## InLiO (space group P4/mmm)
MACE-MPA-0 (machine-learned potential) results
volume of the conventional unit cell (3 atoms): 40.77 Å³

## As1 Ni5 V1 (space group P4/mmm)
LDA results
remark: doubtful
volume of the conventional unit cell: 80.22 Å³
number of atoms in the cell: 7

## Ge1 K2 O4 Zn1 (space group I-4)
r²SCAN results
volume of the conventional unit cell (Z = 2): 242.1 Å³
volume per atom: 15.13 Å³

## Sr6FeCoC8 (space group P-1)
HSE06 results
remark: doubtful
volume of the conventional unit cell (Z = 1): 296.2 Å³

## Au6 B1 Si2 (space group P-62m)
GGA-PBE results
volume of the conventional unit cell (9 atoms): 155.1 Å³

## Ti (space group Pm-3n)
HSE06 results
volume of the conventional unit cell (8 atoms): 143.7 Å³

## Hf1 O7 Sc2 Si1 (space group Cm)
MACE-MPA-0+D3(BJ) (machine-learned potential) results
volume of the conventional unit cell: 287.9 Å³
number of atoms in the cell: 22

## AgCuSe4 (space group P212121)
rev-vdW-DF2 results
volume of the conventional unit cell (Z = 4): 542.6 Å³